Q: What does r2SCAN+rVV10 with HSE06 band edges give for Fm-3m CaS(100)/R-3m RbLuS2(10-11), lattice match 3?
A: The valence band offset of CaS with respect to RbLuS2 is 0.530 eV and the conduction band offset of CaS with respect to RbLuS2 is 0.693 eV.

Q: What does r2SCAN+rVV10 with HSE06 band edges give for R-3m BaNiF6(10-10)/Fd-3m C(100)?
A: The valence band offset of BaNiF6 with respect to C is -2.21 eV and the conduction band offset of BaNiF6 with respect to C is -3.53 eV.